InSbS (space group C2/m), Se replacing S, Δμ at the growth limit of lowest defect ΔH_f
functional: r²SCAN+rVV10 with HSE06 band edges
charge-state 0 formation energy (E_F at the VB maximum): -0.08 eV
charge-state -1 formation energy (E_F at the VB maximum): 1.48 eV
charge-state -2 formation energy (E_F at the VB maximum): 2.77 eV

Bi6SeO12 (space group R-3), Sn replacing Bi, μ_i fixed by the host's decomposition phases
functional: r²SCAN with HSE06 band edges
charge-state 0 formation energy (E_F at the VB maximum): 1.61 eV
charge-state -1 formation energy (E_F at the VB maximum): 4.52 eV

GaSe2 (space group P1), Cl on Se's site, site 1a at 0.5 0.89 0.24, in the growth that favours it most
functional: r²SCAN+rVV10 with HSE06 band edges
charge-state +1 formation energy (E_F at the VB maximum): 0.34 eV
charge-state 0 formation energy (E_F at the VB maximum): 1.38 eV
charge-state -1 formation energy (E_F at the VB maximum): 1.95 eV

alpha-SrCN2 (space group Pnma), Mn on Sr's site, in the growth that favours it most
functional: r²SCAN with HSE06 band edges
remark: further charges may be stable
charge-state 0 formation energy (E_F at the VB maximum): 1.64 eV
charge-state -1 formation energy (E_F at the VB maximum): 6.45 eV
charge-state -2 formation energy (E_F at the VB maximum): 11.23 eV
charge-state -3 formation energy (E_F at the VB maximum): 16.34 eV

tetragonal silicon disulfide, O replacing S, Δμ at the growth limit of lowest defect ΔH_f
functional: r²SCAN with HSE06 band edges
charge-state +1 formation energy (E_F at the VB maximum): 0.31 eV
charge-state 0 formation energy (E_F at the VB maximum): 0.51 eV
charge-state -1 formation energy (E_F at the VB maximum): 4.85 eV

4H-silicon carbide, Ba replacing C, growth environment in which the defect forms most readily, lattice site 2b (1/3, 2/3, 0.44)
functional: r²SCAN with HSE06 band edges
remark: further charges may be stable
charge-state +4 formation energy (E_F at the VB maximum): 8.23 eV
charge-state +3 formation energy (E_F at the VB maximum): 8.83 eV
charge-state +2 formation energy (E_F at the VB maximum): 9.89 eV
charge-state +1 formation energy (E_F at the VB maximum): 11.84 eV
charge-state 0 formation energy (E_F at the VB maximum): 13.96 eV
charge-state -1 formation energy (E_F at the VB maximum): 16.40 eV

Cd3BeTe4 (space group P-43m), Pr replacing Cd, Δμ at the growth limit of lowest defect ΔH_f
functional: r²SCAN+rVV10 with HSE06 band edges
charge-state +1 formation energy (E_F at the VB maximum): 0.59 eV
charge-state -1 formation energy (E_F at the VB maximum): 4.27 eV
charge-state -2 formation energy (E_F at the VB maximum): 6.83 eV
charge-state -3 formation energy (E_F at the VB maximum): 8.93 eV

3R-tungsten disulfide, S self-interstitial, Δμ at the growth limit of lowest defect ΔH_f
functional: r²SCAN+rVV10 with HSE06 band edges
charge-state +1 formation energy (E_F at the VB maximum): 3.72 eV
charge-state 0 formation energy (E_F at the VB maximum): 3.43 eV
charge-state -2 formation energy (E_F at the VB maximum): 7.37 eV

InGa3O6 (space group P-1), Cl on O's site, site 2i at 0.24 0.32 0.4, in the growth that favours it most
functional: r²SCAN with HSE06 band edges
remark: further charges may be stable
charge-state +1 formation energy (E_F at the VB maximum): -1.67 eV
charge-state 0 formation energy (E_F at the VB maximum): 2.06 eV

Sr2BN2F (space group Pnma), O on F's site, in the growth that favours it most
functional: r²SCAN with HSE06 band edges
remark: further charges may be stable
charge-state 0 formation energy (E_F at the VB maximum): 2.05 eV
charge-state -1 formation energy (E_F at the VB maximum): 2.66 eV

LN-type zinc metastannate, Sb replacing Sn, Δμ at the growth limit of lowest defect ΔH_f
functional: r²SCAN with HSE06 band edges
charge-state +1 formation energy (E_F at the VB maximum): -3.01 eV

strontium aluminum fluoride (SrAlF5) (space group P2_1/c), S replacing F, Wyckoff position 4e (0.22, 0.61, 0.85), at the chemical potential limit most favorable to the defect
functional: r²SCAN with HSE06 band edges
remark: further charges may be stable
charge-state +3 formation energy (E_F at the VB maximum): -5.85 eV
charge-state +2 formation energy (E_F at the VB maximum): -3.99 eV
charge-state +1 formation energy (E_F at the VB maximum): -1.09 eV
charge-state 0 formation energy (E_F at the VB maximum): 2.76 eV
charge-state -1 formation energy (E_F at the VB maximum): 8.16 eV

half-Heusler YNiSb, C replacing Sb, Δμ at the growth limit of lowest defect ΔH_f
functional: r²SCAN with HSE06 band edges
charge-state +2 formation energy (E_F at the VB maximum): 3.72 eV
charge-state -1 formation energy (E_F at the VB maximum): 4.20 eV

La4N2Se3 (space group C2/c), Mn replacing La, 8f (0.16, 0.42, 0.57), growth conditions giving the lowest defect formation energy
functional: r²SCAN+rVV10 with HSE06 band edges
remark: further charges may be stable
charge-state -1 formation energy (E_F at the VB maximum): 3.02 eV

Cu2SiS3 (space group Cmc2_1), H at an interstitial site, Δμ at the growth limit of lowest defect ΔH_f
functional: r²SCAN with HSE06 band edges
charge-state +1 formation energy (E_F at the VB maximum): 0.93 eV
charge-state -1 formation energy (E_F at the VB maximum): 2.78 eV

Lu3Ga5O12 garnet, Si replacing Ga, 24d site (0.38, 0, 0.25), growth conditions most favorable to the defect
functional: r²SCAN with HSE06 band edges
charge-state +1 formation energy (E_F at the VB maximum): -3.80 eV
charge-state 0 formation energy (E_F at the VB maximum): 1.38 eV

LaCuHf2N4 (space group Cmcm), Mg on Cu's site, in equilibrium with the phases into which the crystal would decompose
functional: r²SCAN with HSE06 band edges
remark: further charges may be stable
charge-state 0 formation energy (E_F at the VB maximum): 0.95 eV

C6H2PO2F5 (space group P2_1), Cl replacing F, 2a (0.22, 0.74, 0.64), allowed μ_i giving the lowest defect ΔH_f
functional: r²SCAN+rVV10 with HSE06 band edges
remark: Its formation energy is below zero at every Fermi level, so either the crystal takes up this defect in bulk, or a competing phase that would limit it isn't listed
charge-state 0 formation energy (E_F at the VB maximum): -0.15 eV

HgCdTe2 (space group Pmn21), F on Te's site, site 2a at 0 0.42 0.87, in the growth that favours it most
functional: r²SCAN+rVV10 with HSE06 band edges
charge-state +1 formation energy (E_F at the VB maximum): 0.90 eV
charge-state -1 formation energy (E_F at the VB maximum): 1.99 eV

indium nitride (InN), H at an interstitial site, Δμ at the growth limit of lowest defect ΔH_f
functional: r²SCAN with HSE06 band edges
charge-state +1 formation energy (E_F at the VB maximum): -0.11 eV
charge-state 0 formation energy (E_F at the VB maximum): 0.56 eV

barium metavanadate (BaV2O6) (space group C222), O vacancy, 8l site at (0.17, 0.0, 0.7), under the defect's most favorable growth conditions
functional: r²SCAN with HSE06 band edges
remark: further charges may be stable
charge-state +2 formation energy (E_F at the VB maximum): -4.72 eV
charge-state +1 formation energy (E_F at the VB maximum): -1.79 eV

tetragonal SrZrO3 (space group I4/mcm), Sm on Sr's site, in the growth that favours it most
functional: r²SCAN with HSE06 band edges
remark: The perfect crystal gains by a distortion that a defect or a carrier set off in another calculation, so it is probably unstable at 0 K, and these numbers are for the undistorted form
charge-state +1 formation energy (E_F at the VB maximum): -4.27 eV
charge-state 0 formation energy (E_F at the VB maximum): 0.95 eV

RbDyO2 (space group R-3m), Ba replacing Rb, Δμ at the growth limit of lowest defect ΔH_f
functional: r²SCAN with HSE06 band edges
remark: further charges may be stable
charge-state +1 formation energy (E_F at the VB maximum): -2.70 eV

chalcopyrite copper aluminum ditelluride, F replacing Te, Δμ at the growth limit of lowest defect ΔH_f
functional: r²SCAN+rVV10 with HSE06 band edges
charge-state +1 formation energy (E_F at the VB maximum): 1.93 eV
charge-state 0 formation energy (E_F at the VB maximum): 3.16 eV
charge-state -1 formation energy (E_F at the VB maximum): 4.12 eV
charge-state -2 formation energy (E_F at the VB maximum): 6.03 eV
charge-state -3 formation energy (E_F at the VB maximum): 8.14 eV

TeSe5 (space group C2), As replacing Se, 2b lattice site, (x, y, z) = (0, 0.95, 0.5), growth limit where this defect forms most easily
functional: r²SCAN+rVV10 with HSE06 band edges
charge-state -1 formation energy (E_F at the VB maximum): 1.21 eV

CuAlSeS (space group I2_12_12_1), antisite S on the Se sublattice, Δμ at the growth limit of lowest defect ΔH_f
functional: r²SCAN with HSE06 band edges
charge-state 0 formation energy (E_F at the VB maximum): 0.02 eV
charge-state -1 formation energy (E_F at the VB maximum): 3.12 eV
charge-state -2 formation energy (E_F at the VB maximum): 5.45 eV

Sr2(CN2)Cl2 (space group C2/m), N self-interstitial, Δμ at the growth limit of lowest defect ΔH_f
functional: r²SCAN with HSE06 band edges
charge-state +1 formation energy (E_F at the VB maximum): 1.45 eV
charge-state 0 formation energy (E_F at the VB maximum): 4.38 eV
charge-state -1 formation energy (E_F at the VB maximum): 7.53 eV
charge-state -2 formation energy (E_F at the VB maximum): 11.50 eV

InVO4 (space group Cmcm), V on In's site, in the growth that favours it most
functional: r²SCAN with HSE06 band edges
charge-state +2 formation energy (E_F at the VB maximum): -3.49 eV
charge-state +1 formation energy (E_F at the VB maximum): -2.21 eV
charge-state -1 formation energy (E_F at the VB maximum): 4.11 eV

Rb2TbYO4 (space group P-3m1), antisite Rb on the Tb sublattice, Δμ at the growth limit of lowest defect ΔH_f
functional: r²SCAN with HSE06 band edges
remark: further charges may be stable
charge-state -1 formation energy (E_F at the VB maximum): 4.15 eV
charge-state -2 formation energy (E_F at the VB maximum): 6.07 eV

Sr2ZnO3 (space group Pnma), La replacing Sr, Wyckoff position 4c at (0.09, 0.25, 0.22), growth conditions giving the defect its lowest formation energy
functional: r²SCAN with HSE06 band edges
charge-state +1 formation energy (E_F at the VB maximum): -2.63 eV
charge-state 0 formation energy (E_F at the VB maximum): 1.64 eV

NaI3O8 (space group P-4), Mg replacing Na, 1c site (0.5, 0.5, 0), in equilibrium with the host's decomposition products
functional: r²SCAN with HSE06 band edges
charge-state +1 formation energy (E_F at the VB maximum): -1.03 eV
charge-state 0 formation energy (E_F at the VB maximum): 2.28 eV
charge-state -1 formation energy (E_F at the VB maximum): 4.38 eV

BaLa2O4 (space group Fd-3m), H at an interstitial site, Δμ at the growth limit of lowest defect ΔH_f
functional: r²SCAN with HSE06 band edges
charge-state +1 formation energy (E_F at the VB maximum): -1.73 eV
charge-state -1 formation energy (E_F at the VB maximum): 5.01 eV